According to r²SCAN+rVV10, Hg$_{2}$BrF (space group Cm) has an in-plane electron effective mass of 0.50 m_0, a density-of-states mass of conduction electrons of 0.64 m_0, a 300 K effective density of conduction-band states N$_{C}$ of 1.3e+19 cm⁻³, a gap to the next-higher conduction band of 3.95 eV, an effective hole mass of 1.0 m_0 and an in-plane hole mass of 1.4 m_0.

At the r²SCAN+rVV10 level, C$_{2}$H$_{6}$ClCuSe (space group P2$_{1}$/c) shows an in-plane electron effective mass of 1.7 m_0, a density-of-states mass of conduction electrons of 2.0 m_0, a 300 K effective density of conduction-band states N$_{C}$ of 7.3e+19 cm⁻³, a gap to the next-higher conduction band of 0.09 eV, an effective hole mass of 14 m_0 and an in-plane hole mass of 14 m_0.

At the r²SCAN+U+rVV10 level, AuTiF$_{6}$ (space group P$\bar{1}$) shows an in-plane electron effective mass of 8.9 m_0, a density-of-states mass of conduction electrons of 17 m_0, a 300 K effective density of conduction-band states N$_{C}$ of 1.8e+21 cm⁻³, an energy difference from the first conduction band to the next with the same spin of 1.52 eV, an effective hole mass of 29 m_0 and an in-plane hole mass of 20 m_0.

At the r²SCAN+rVV10 level, LiHI (space group C2/m) shows an in-plane electron effective mass of 0.50 m_0, a density-of-states mass of conduction electrons of 0.59 m_0, a 300 K effective density of conduction-band states N$_{C}$ of 1.1e+19 cm⁻³, a gap to the next-higher conduction band of 1.38 eV, an effective hole mass of 6.4 m_0 and an in-plane hole mass of 5.0 m_0.

According to r²SCAN+rVV10, AlSbSe$_{3}$ (space group Cmc2$_{1}$) has an in-plane electron effective mass of 1.3 m_0, a density-of-states mass of conduction electrons of 1.4 m_0, a 300 K effective density of conduction-band states N$_{C}$ of 4e+19 cm⁻³, a gap to the next-higher conduction band of 0.19 eV, an effective hole mass of 1.0 m_0 and an in-plane hole mass of 0.72 m_0.